corundum-structured Al2O3(01−12)/Os(0001) interface / r²SCAN+rVV10 / interface spacing 2.12 angstrom
Ag(111) on ZrO2(001) (baddeleyite structure) / r²SCAN+rVV10 / interface spacing 2.11 angstrom
polar orthorhombic hafnia-structured ZrO2(100)/Mo(110) interface / r²SCAN+rVV10 / interface spacing 1.48 angstrom
Rh(001) on La-ended La2SiO5(010) (X1 oxyorthosilicate structure) / r²SCAN+rVV10 / interface spacing 1.99 angstrom